| crystal | space group | method | result |
|---|---|---|---|
| intermetallic SrMgIn₆ | P4/mmm, tetragonal | r2SCAN | energy above hull 59 meV/atom; cohesive energy 2.47 eV/atom; states at Fermi level 0.34 per eV per atom; unenhanced Sommerfeld coefficient 6.40 mJ/(mol K²); density 5.87 g/cm³ |
| intermetallic CaPd₂Zn₃ | Cmcm, orthorhombic | r2SCAN | energy above hull 68 meV/atom; cohesive energy 2.98 eV/atom; states at Fermi level 0.36 per eV per atom; unenhanced Sommerfeld coefficient 5.10 mJ/(mol K²); density 6.89 g/cm³ |
| intermetallic V₂CuGa | Pmmm, orthorhombic | r2SCAN | energy above hull 37 meV/atom; cohesive energy 4.20 eV/atom; states at Fermi level 0.46 per eV per atom; unenhanced Sommerfeld coefficient 4.36 mJ/(mol K²); density 7.30 g/cm³ |
| Y₈PtTe₄Se₃ | R3̄m, rhombohedral | r²SCAN+rVV10 | energy above hull 18 meV/atom; cohesive energy 5.43 eV/atom; states at Fermi level 0.37 per eV per atom; unenhanced Sommerfeld coefficient 14.1 mJ/(mol K²); density 6.42 g/cm³; formation energy with spin-orbit coupling -1.746 eV/atom |